DFT results

- orthorhombic SnCl4·2H2O [Pbcn]: r²SCAN+rVV10 Sn 5s orbital occupancy per atom 1.0, occupied Sn 5s band center relative to the valence band maximum -8.08 eV, Sn 5p orbital occupancy per atom 1.1, occupied Sn 5p band center relative to the valence band maximum -3.73 eV, O 2p orbital occupancy per atom 5.0, occupied O 2p band center relative to the valence band maximum -4.92 eV